First-principles data

optB86b-vdW gives Ta2Se in P4/nmm a total magnetic moment per formula unit of 0.00 μB.

DFT (PBE) predicts that CrPdAs in P4/nmm has a net magnetic moment of 3.0 μB/formula unit.